Within MACE-MPA-0 (machine-learned potential), V10CoNi [C2/m] is found to have a G_VRH of 57.99 GPa, a VRH Young's modulus of 158.2 GPa, a maximum zone-centre phonon frequency ω_max of the modelled cell of 240.3 1/cm, a Poisson's ratio (Voigt–Reuss–Hill average) of 0.364, a longitudinal wave velocity of the polycrystalline aggregate of 6.351 km/s and a shear sound speed (polycrystalline) of 2.937 km/s.
Within r²SCAN, CeNiO3 [No. 167] (remark: doubtful) is found to have a G_VRH of 49.55 GPa, a VRH Young's modulus of 134.7 GPa, a C11 of 240.9 GPa, a C12 of 178.9 GPa, a C13 of 103.7 GPa and a C33 of 208.9 GPa.